- Ba2SrWO6 (C2/m), N on O's site, site 8j at 0.04 0.27 0.32: HSE06 hybrid DFT E(+3/+2) - E$_{VBM}$ 0.90 eV, E$_{CBM}$ - E(+3/+2) 3.40 eV, E(+2/+1) - E$_{VBM}$ 1.85 eV, E$_{CBM}$ - E(+2/+1) 2.45 eV, E(+1/-1) - E$_{VBM}$ 2.08 eV, E$_{CBM}$ - E(+1/-1) 2.22 eV
- TaON (C2/m), N-site Si (Si$_{\mathrm{N}}$), site 4i at 0.05 0 0.86: HSE06 hybrid DFT (remark: further charges may be stable) E(+3/+1) - E$_{VBM}$ 2.90 eV, E$_{CBM}$ - E(+3/+1) 0.48 eV, E(+1/-1) - E$_{VBM}$ 3.03 eV, E$_{CBM}$ - E(+1/-1) 0.35 eV
- Mg3N2 (Ia-3), C on N's site, site 8a at 0 0 0: HSE06 hybrid DFT E(+3/+1) - E$_{VBM}$ 0.10 eV, E$_{CBM}$ - E(+3/+1) 2.65 eV, E(+1/0) - E$_{VBM}$ 0.83 eV, E$_{CBM}$ - E(+1/0) 1.92 eV, E(0/-1) - E$_{VBM}$ 1.62 eV, E$_{CBM}$ - E(0/-1) 1.14 eV
- Mg$_{2}$B$_{24}$C (P$\bar{4}$n2), C-site Al (Al$_{\mathrm{C}}$): r2SCAN with HSE06 band edges (remark: further charges may be stable) E(+3/+1) - E$_{VBM}$ 0.21 eV, E$_{CBM}$ - E(+3/+1) 3.18 eV, E(+1/0) - E$_{VBM}$ 1.05 eV, E$_{CBM}$ - E(+1/0) 2.34 eV, E(0/-1) - E$_{VBM}$ 1.74 eV, E$_{CBM}$ - E(0/-1) 1.66 eV
- alpha-quartz SiO2 (P3221), S on O's site next to interstitial F: r2SCAN meta-GGA E(+1/0) - E$_{VBM}$ 1.34 eV, E(0/-1) - E$_{VBM}$ 2.87 eV
- ordered AgSn$_{0.5}$Ge$_{0.5}$S$_{2}$ (Pmn2$_{1}$), Ag vacancy defect (Vac$_{\mathrm{Ag}}$): r2SCAN with HSE06 band edges E(0/-1) - E$_{VBM}$ 0.03 eV, E$_{CBM}$ - E(0/-1) 2.16 eV
- ordered Hg$_{0.5}$Cd$_{0.25}$Zn$_{0.25}$S (I$\bar{4}$2m), Zn vacancy defect (Vac$_{\mathrm{Zn}}$): DD-RSH-CAM E(+4/+2) - E$_{VBM}$ 0.63 eV, E$_{CBM}$ - E(+4/+2) 1.11 eV, E(+2/0) - E$_{VBM}$ 0.93 eV, E$_{CBM}$ - E(+2/0) 0.80 eV, E(0/-2) - E$_{VBM}$ 1.15 eV, E$_{CBM}$ - E(0/-2) 0.58 eV
- Ba2MgC6O6N6 (R-3), Co on Mg's site: DD-RSH-CAM E(+1/0) - E$_{VBM}$ 1.45 eV, E$_{CBM}$ - E(+1/0) 5.90 eV, E(0/-1) - E$_{VBM}$ 7.21 eV, E$_{CBM}$ - E(0/-1) 0.15 eV
- BaPdTeO$_{6}$ (P312), Ba-site K (K$_{\mathrm{Ba}}$): r2SCAN with HSE06 band edges (remark: further charges may be stable) E(0/-1) - E$_{VBM}$ 0.63 eV, E$_{CBM}$ - E(0/-1) 2.69 eV
- Cu$_{2}$MgSiSe$_{2}$S$_{2}$ (Fmm2), Mg-site vanadium: r2SCAN with HSE06 band edges (remark: further charges may be stable) E(+1/0) - E$_{VBM}$ 0.64 eV, E$_{CBM}$ - E(+1/0) 1.77 eV, E(0/-1) - E$_{VBM}$ 2.39 eV, E$_{CBM}$ - E(0/-1) 0.01 eV
- Ho$_{2}$Si$_{4}$CN$_{6}$ (P2$_{1}$/c), N vacancy defect (Vac$_{\mathrm{N}}$), site 4e at 0.26 0.53 0.78: DD-RSH-CAM (remark: further charges may be stable; 4f levels left out) E(+3/+1) - E$_{VBM}$ 1.45 eV, E$_{CBM}$ - E(+3/+1) 3.55 eV, E(+1/-1) - E$_{VBM}$ 3.91 eV, E$_{CBM}$ - E(+1/-1) 1.10 eV
- LiSi$_{2}$N$_{3}$ (Cmc2$_{1}$), Li-site Mg (Mg$_{\mathrm{Li}}$): HSE06 hybrid DFT E(+1/-1) - E$_{VBM}$ 5.41 eV, E$_{CBM}$ - E(+1/-1) 1.09 eV
- HfTiO4 (P2/c), Ti vacancy: r2SCAN with HSE06 band edges E(+1/0) - E$_{VBM}$ 1.29 eV, E$_{CBM}$ - E(+1/0) 3.54 eV, E(0/-4) - E$_{VBM}$ 2.09 eV, E$_{CBM}$ - E(0/-4) 2.74 eV
- K$_{2}$AgSb (Cmcm), K-site Sr (Sr$_{\mathrm{K}}$): r2SCAN+rVV10 with HSE06 band edges E(+1/0) - E$_{VBM}$ 1.64 eV, E$_{CBM}$ - E(+1/0) 0.05 eV
- LiCa$_{7}$Ge$_{3}$H$_{3}$ (Pnma), Li-site Co (Co$_{\mathrm{Li}}$): r2SCAN with HSE06 band edges (remark: further charges may be stable) E(+1/0) - E$_{VBM}$ 0.26 eV, E$_{CBM}$ - E(+1/0) 0.98 eV, E(0/-1) - E$_{VBM}$ 1.11 eV, E$_{CBM}$ - E(0/-1) 0.13 eV
- chalcopyrite CuAlS$_{2}$ (I$\bar{4}$2d), Al-site Si (Si$_{\mathrm{Al}}$): HSE06 hybrid DFT E(+1/-1) - E$_{VBM}$ 2.36 eV, E$_{CBM}$ - E(+1/-1) 0.79 eV
- ordered In$_{0.25}$Al$_{0.75}$Sb (P$\bar{4}$3m), Sb-site O (O$_{\mathrm{Sb}}$): r2SCAN+rVV10 with HSE06 band edges E(+1/-1) - E$_{VBM}$ 0.40 eV, E$_{CBM}$ - E(+1/-1) 1.11 eV
- double perovskite Ba$_{2}$InTaO$_{6}$, O vacancy defect (Vac$_{\mathrm{O}}$): DD-RSH-CAM (remark: further charges may be stable) E(-1/-2) - E$_{VBM}$ 6.10 eV, E$_{CBM}$ - E(-1/-2) 1.06 eV
- SrTe$_{3}$O$_{8}$ (P4$_{2}$/m), O-site N (N$_{\mathrm{O}}$), site 4j at 0.32 0.95 0: HSE06 hybrid DFT E(+3/+1) - E$_{VBM}$ 1.24 eV, E$_{CBM}$ - E(+3/+1) 2.48 eV, E(+1/0) - E$_{VBM}$ 1.33 eV, E$_{CBM}$ - E(+1/0) 2.40 eV, E(0/-1) - E$_{VBM}$ 1.35 eV, E$_{CBM}$ - E(0/-1) 2.38 eV
- Hf$_{2}$RuPdBi$_{2}$ (I$\bar{4}$2d), Bi vacancy defect (Vac$_{\mathrm{Bi}}$): DD-RSH-CAM (remark: further charges may be stable) E(+1/0) - E$_{VBM}$ 0.41 eV, E$_{CBM}$ - E(+1/0) 0.16 eV
- inverse spinel Zn$_{2}$SnO$_{4}$ (P4$_{1}$22), Zn-site Al (Al$_{\mathrm{Zn}}$), site 4a at 0 0.22 0: r2SCAN with HSE06 band edges E(+1/0) - E$_{VBM}$ 3.23 eV, E$_{CBM}$ - E(+1/0) 0.03 eV
- Suzuki phase Na$_{6}$CdCl$_{8}$, Cd-on-Na antisite defect (Cd$_{\mathrm{Na}}$): r2SCAN with HSE06 band edges E(+1/0) - E$_{VBM}$ 4.43 eV, E$_{CBM}$ - E(+1/0) 1.17 eV, E(0/-1) - E$_{VBM}$ 4.89 eV, E$_{CBM}$ - E(0/-1) 0.71 eV
- Sr$_{3}$InRhO$_{6}$ (R$\bar{3}$c), O-site N (N$_{\mathrm{O}}$): HSE06 hybrid DFT E(0/-1) - E$_{VBM}$ 1.62 eV, E$_{CBM}$ - E(0/-1) 1.70 eV
- ilmenite-type MgSnO$_{3}$, Mg vacancy defect (Vac$_{\mathrm{Mg}}$): r2SCAN with HSE06 band edges E(-1/-2) - E$_{VBM}$ 2.14 eV, E$_{CBM}$ - E(-1/-2) 2.38 eV